First-principles data

[r²SCAN+rVV10 with HSE06 band edges] BiO(IO3) [Pca21], Pb on Bi's site (remark: further charges may be stable): no-phonon line energy for electron trapping by the defect in charge state 0 = 2.46 eV, Franck-Condon shift dFC for capture of an electron by a center of charge 0 = 0.87 eV, average phonon energy ⟨ħω⟩ for electron trapping at a defect of charge 0 = 54 meV, HR factor S, lower limit (e⁻ capture, charge state 0) = 16.0, Eem (radiative e⁻ capture, initial charge 0) = 1.59 eV
[r²SCAN+rVV10] Cs2Bi3 [Fmmm]: mean Cs Bader volume = 42.6 Å3, mean Bi Bader volume = 48.7 Å3
[r2SCAN meta-GGA] ZnIr3 [C2/m]: ratio of absorption cross-section to particle volume for a small sphere suspended in water at wavelengths of 400 to 700 nm = 10 μm²/μm³, ratio of absorption cross-section to particle volume for a small sphere suspended in water at wavelengths of 700 to 1350 nm = 2.6 μm²/μm³
[HSE06 with spin-orbit coupling, spins along c] MoBiO4 [Pnna], spins: c: bandgap calculated using HSE06 with SOC = 0.23 eV
[r2SCAN meta-GGA] TiCu2Ga3 [Cmmm]: absolute value of eQV_zz/h at the copper nucleus = 9.21 MHz, maximum copper nuclear quadrupole resonance (NQR) frequency = 4.61 MHz
[r2SCAN meta-GGA] Sn3Rh6CaSi [P-6m2]: bulk modulus = 162 GPa
[r²SCAN+rVV10] AlScSr2Se5 [Cmc21], (010) surface plane, terminated by a half-occupied layer of Se, with Se beneath: occupied surface-state level above the bulk VBM = 0.89 eV, isotropic surface stress f (tensile positive) = 0.1 N/m
[r2SCAN meta-GGA] InZn2AsN4 [Pmn21]: crystallographic density Dx = 6.33 g/cm³, energy above the convex hull of competing phases = -9 meV per atom, crystal binding energy relative to isolated atoms = 3.54 eV/atom
[r²SCAN+rVV10] C8H2O4Br4 [C2/m]: Bader partial charge averaged over C sites = 0.44 e, Bader partial charge averaged over H sites = 0.66 e, Bader partial charge averaged over O sites = -1.22 e, Bader partial charge averaged over Br sites = 0.01 e
[r2SCAN meta-GGA] Nb7B6C3 [Cmmm]: √⟨u²⟩ per Cartesian component for Nb at 0 K = 0.030 angstrom, √⟨u²⟩ per Cartesian component for B at 0 K = 0.053 angstrom, √⟨u²⟩ per Cartesian component for C at 0 K = 0.051 angstrom
[r2SCAN meta-GGA] strontiohurlbutite (SrBe2P2O8): m*h (11° off [10−1]) = 16 m₀, hole eff. mass (b direction) = 32 m₀, m*h (8° off [101]) = 34 m₀
[r2SCAN meta-GGA] LiZrNiGa [F-43m], at 300 K: 3rd-order/2nd-order force ratio in percent for thermal displacements with classical statistics = 12, percent of heat-carrying phonon scattering due to four-phonon processes = 17, coherences' conductivity κC as a percentage of total lattice thermal conductivity = 1
[MACE-MPA-0 (machine-learned potential)] Y2Sr2O5 [C2/m], using the Sr2Sc2O5 cell parameters: softest optical mode frequency at q = 0 (negative if unstable) = -81.40 cm^-1
[r²SCAN with HSE06 band edges] Mo3MgS4 [P-1], point defect H_i, optimal growth conditions for forming the defect: formation energy at the VBM for charge state +1 = 0.57 eV, formation energy at the VBM for charge state 0 = 2.43 eV, formation energy at the VBM for charge state -1 = 3.70 eV
[HSE06 hybrid DFT] RbBa2PuBr8 [Pmmm]: calculated band gap = 2.99 eV
[r2SCAN meta-GGA] Hg2AgTlSi2O2F12 [P1], (211) surface plane (remark: may be polar): surface energy = 0.42 J/m2
[r2SCAN meta-GGA] La2PtAg [P21/m]: L* value = 74, colour parameter a* = 4, b* = 7, chroma C* = 8
[HSE06 hybrid DFT] Si2N2O [Cmc21], v_N–v_Si pair (remark: v_N–v_Si can rearrange into a lower defect; v_N can rearrange into a lower defect; v_Si can rearrange into a lower defect): association energy (positive means attraction) for (v_N-v_Si)• from v_N• + v_Si× = 2.75 eV, association energy (positive means attraction) for (v_N-v_Si)× from v_N• + v_Si′ = 4.68 eV
[r2SCAN meta-GGA] Sn5Rh3Dy2 [Cmc21]: product of resistivity and electron mean free path along the least favourable axis = 99.0 ×10⁻¹⁶ Ω m²
[r2SCAN meta-GGA] AlRhCoTi [F-43m]: bulk modulus = 191 GPa
[r2SCAN meta-GGA] Al3BaSi [I4mm]: Bader partial charge averaged over Ba sites = 1.15 e, Bader partial charge averaged over Al sites = 0.35 e, Bader partial charge averaged over Si sites = -2.20 e
[r²SCAN+D3(BJ)] BeMg3S2Se2 [R3m]: V/N = 21.9 Å^3/atom
[r2SCAN meta-GGA] PuLiOTe [P4/nmm]: Pu-site μ_spin magnitude (incl. SOC) = 4.23 μB, net spin magnetisation including spin-orbit coupling = 4.84 μB per formula unit
[r2SCAN meta-GGA] Zn2TaN3 [Cmc21], at 600 K: 50% thermal conductivity accumulation frequency = 61 cm^-1, 90% thermal conductivity accumulation frequency = 146 cm^-1